DFT results

formula  symmetry  functional  result
Ni3Mo2O11Te  C2/m  r²SCAN+U  unit cell volume (Z = 4) 825.5 Å³
AlNaSiSe4  I-4  SevenNet-l3i5 (machine-learned potential)  unit cell volume 396.8 Å³; number of formula units Z 2; volume per atom 28.34 Å³
C12H16O4  P-1  r²SCAN+rVV10  unit cell volume (32 atoms) 268.2 Å³
W2MoN3  Cm  PET-MAD-S 1.6 (machine-learned potential)  unit cell volume (Z = 2) 121.3 Å³